C9H17Cl4N3O5Pt (P-1) by r2SCAN+rVV10 → electron occupation of the 2p subshell per nitrogen atom 3.2, occupied N 2p band center relative to the valence band maximum -6.14 eV, electron occupation of the 1s subshell per hydrogen atom 0.6, occupied H 1s band center relative to the valence band maximum -5.79 eV, electron occupation of the 5d subshell per platinum atom 8.0, occupied Pt 5d band center relative to the valence band maximum -3.35 eV
Ba2Au4InAl3 (P-4m2) by r2SCAN → electron occupation of the 5p subshell per indium atom 2.4, barycentre of the filled part of the In 5p band referenced to the Fermi energy -2.81 eV, electron occupation of the 3p subshell per aluminum atom 2.4, barycentre of the filled part of the Al 3p band referenced to the Fermi energy -2.86 eV
Cs2RhNp2Se6 (No. 2) by r2SCAN+rVV10 → electron occupation of the 5p subshell per cesium atom 6.0, barycentre of the filled part of the Cs 5p band referenced to the Fermi energy -9.46 eV, electron occupation of the 4d subshell per rhodium atom 7.9, barycentre of the filled part of the Rh 4d band referenced to the Fermi energy -2.72 eV, electron occupation of the 6d subshell per neptunium atom 2.1, electron occupation of the 5f subshell per neptunium atom 4.1
BiPtScO6 (No. 102) by r2SCAN → electron occupation of the 3d subshell per scandium atom 1.1, occupied Sc 3d band center relative to the valence band maximum -3.68 eV, electron occupation of the 2p subshell per oxygen atom 4.9, occupied O 2p band center relative to the valence band maximum -3.37 eV
Y12ScIn3 (No. 123) by r2SCAN → electron occupation of the 4d subshell per yttrium atom 2.1, barycentre of the filled part of the Y 4d band referenced to the Fermi energy -1.08 eV, electron occupation of the 3d subshell per scandium atom 1.6, barycentre of the filled part of the Sc 3d band referenced to the Fermi energy -0.66 eV, electron occupation of the 5s subshell per indium atom 1.2, barycentre of the filled part of the In 5s band referenced to the Fermi energy -5.63 eV
AgInO(SeO4) (No. 15) by r2SCAN → electron occupation of the 4d subshell per silver atom 9.9, occupied Ag 4d band center relative to the valence band maximum -1.37 eV, electron occupation of the 5s subshell per indium atom 0.6, occupied In 5s band center relative to the valence band maximum -5.77 eV, electron occupation of the 5p subshell per indium atom 0.7, occupied In 5p band center relative to the valence band maximum -4.78 eV
AcThTe6 (No. 38) by r2SCAN+rVV10 → electron occupation of the 6d subshell per actinium atom 2.1, electron occupation of the 5f subshell per actinium atom 0.5, barycentre of the filled part of the Ac 5f band referenced to the Fermi energy -3.72 eV, electron occupation of the 6d subshell per thorium atom 2.5, electron occupation of the 5f subshell per thorium atom 0.6, barycentre of the filled part of the Th 5f band referenced to the Fermi energy -2.15 eV
Tl2PaBr6 (P21/c) by r2SCAN+rVV10 → electron occupation of the 4p subshell per bromine atom 5.2, occupied Br 4p band center relative to the valence band maximum -3.44 eV
K3WCl2F6 (No. 164) by r2SCAN+U → electron occupation of the 3p subshell per potassium atom 6.0, occupied K 3p band center relative to the valence band maximum -12.21 eV, electron occupation of the 5d subshell per tungsten atom 2.9, occupied W 5d band center relative to the valence band maximum -5.80 eV, electron occupation of the 3p subshell per chlorine atom 5.8, occupied Cl 3p band center relative to the valence band maximum -1.31 eV
Ba6PS2At3 (No. 12) by r2SCAN+rVV10 → electron occupation of the 6p subshell per astatine atom 5.7, barycentre of the filled part of the At 6p band referenced to the Fermi energy -5.07 eV
La2Co3Sn (No. 166) by r2SCAN → electron occupation of the 5d subshell per lanthanum atom 2.5, barycentre of the filled part of the La 5d band referenced to the Fermi energy -2.23 eV, electron occupation of the 4f subshell per lanthanum atom 0.2, barycentre of the filled part of the La 4f band referenced to the Fermi energy -1.45 eV, electron occupation of the 3d subshell per cobalt atom 7.7, barycentre of the filled part of the Co 3d band referenced to the Fermi energy -2.30 eV
PtInF6 (No. 2) by r2SCAN → electron occupation of the 5d subshell per platinum atom 7.8, occupied Pt 5d band center relative to the valence band maximum -2.71 eV, electron occupation of the 5s subshell per indium atom 0.4, occupied In 5s band center relative to the valence band maximum -6.85 eV, electron occupation of the 5p subshell per indium atom 0.5, occupied In 5p band center relative to the valence band maximum -5.37 eV